| Compound | Symmetry | Theory | Imaginary dielectric function ε_2 (interband only) at 3 eV | Imaginary dielectric function ε_2 (interband only) at 5 eV |
|---|---|---|---|---|
| Zr5Rh4Cu | P4/mmm | r2SCAN meta-GGA | 9.4 | 12 |